La2Pt4Ga3As [P-4m2] / r2SCAN / energy above hull (E_hull) 55 meV atom⁻¹ / cohesive energy 5.26 eV atom⁻¹ / electronic density of states at the Fermi level N(EF) 0.52 per eV per atom / unrenormalized Sommerfeld coefficient γ0 12.2 mJ/(mol K²) / density 11.36 g/cm³ / E_form (SOC) -1.045 eV atom⁻¹
YAuSb [P3m1] / r2SCAN+rVV10 / energy above hull (E_hull) 101 meV atom⁻¹ / cohesive energy 4.55 eV atom⁻¹ / electronic density of states at the Fermi level N(EF) 0.44 per eV per atom / unrenormalized Sommerfeld coefficient γ0 3.12 mJ/(mol K²) / density 9.26 g/cm³ / E_form (SOC) -0.914 eV atom⁻¹